DFT results

Q: What does PET-OMAD-S (machine-learned potential) give for PtNiSc₂Sb₂ (space group P4̄m2)?
A: The volume of the conventional unit cell is 118.3 Å³, the number of formula units Z is 1 and the volume per atom is 19.72 Å³.

Task: estimate the r2SCAN meta-GGA result for AuBS₂ (space group P3m1).
Answer: volume of the conventional unit cell (Z = 1) 64.86 Å³